crystal  case  method  migration barrier for vacancy-mediated Na diffusion [eV]
villiaumite (sodium fluoride)  ion: Na, by: vacancy, directions: 1  r2SCAN (on a learned potential's structures, which DFT didn't relax again where its forces were small, with any size correction from that potential's own relaxations)  0.83